First-principles data

With r2SCAN+U+rVV10, we obtain for Sr2MnMoO6 [P21/c] a unit cell volume (Z = 2) of 254.2 Å³.
With DFT (LDA), we obtain for tetragonal Cd2Al [I4/mmm, no. 139] a unit cell volume of 114.4 Å³ and a number of atoms in the cell of 6.